First-principles data

CaMg3 (Fm-3m) | DFT-r2SCAN | plasma frequency ω_p 5.10 eV | root-mean-square Fermi velocity 7.51 ×10⁵ m/s | ρλ 15.1 ×10⁻¹⁶ Ω m²
Au2ZnGa (C2/c) | DFT-r2SCAN | plasma frequency ω_p 6.86 eV | root-mean-square Fermi velocity 10.9 ×10⁵ m/s | ρλ 11.9 ×10⁻¹⁶ Ω m² | minimum plasma energy ħω_p 6.59 eV | largest principal value of ω_p 7.26 eV | ρλ along the most favorable axis 11.0 ×10⁻¹⁶ Ω m²
Ni12CuB5 (Immm) | DFT-r2SCAN | plasma frequency ω_p 2.65 eV | root-mean-square Fermi velocity 2.26 ×10⁵ m/s | ρλ 16.8 ×10⁻¹⁶ Ω m² | minimum plasma energy ħω_p 2.29 eV | largest principal value of ω_p 3.03 eV | ρλ along the most favorable axis 13.2 ×10⁻¹⁶ Ω m²
Y2ScTe4 (C2/m) | r²SCAN+rVV10 | plasma frequency ω_p 1.12 eV | root-mean-square Fermi velocity 2.45 ×10⁵ m/s | ρλ 103 ×10⁻¹⁶ Ω m² | minimum plasma energy ħω_p 0.42 eV | largest principal value of ω_p 1.69 eV | ρλ along the most favorable axis 49.4 ×10⁻¹⁶ Ω m²
YHf4Ru5 (P4/mmm) | DFT-r2SCAN | plasma frequency ω_p 4.31 eV | root-mean-square Fermi velocity 7.44 ×10⁵ m/s | ρλ 20.5 ×10⁻¹⁶ Ω m² | minimum plasma energy ħω_p 3.80 eV | largest principal value of ω_p 4.54 eV | ρλ along the most favorable axis 18.6 ×10⁻¹⁶ Ω m²
FePdGa2 (P4/mmm) | DFT-r2SCAN | plasma frequency ω_p 4.21 eV | root-mean-square Fermi velocity 5.40 ×10⁵ m/s | ρλ 15.7 ×10⁻¹⁶ Ω m² | minimum plasma energy ħω_p 2.77 eV | largest principal value of ω_p 4.77 eV | ρλ along the most favorable axis 12.4 ×10⁻¹⁶ Ω m²
Y3Sc2Cu3 (Immm) | DFT-r2SCAN | plasma frequency ω_p 3.39 eV | root-mean-square Fermi velocity 3.35 ×10⁵ m/s | ρλ 15.4 ×10⁻¹⁶ Ω m² | minimum plasma energy ħω_p 2.64 eV | largest principal value of ω_p 3.89 eV | ρλ along the most favorable axis 13.1 ×10⁻¹⁶ Ω m²
BaPdAsO6 (P312) | DFT-r2SCAN | plasma frequency ω_p 0.48 eV | root-mean-square Fermi velocity 0.80 ×10⁵ m/s | ρλ 183 ×10⁻¹⁶ Ω m² | minimum plasma energy ħω_p 0.37 eV | largest principal value of ω_p 0.53 eV | ρλ along the most favorable axis 164 ×10⁻¹⁶ Ω m²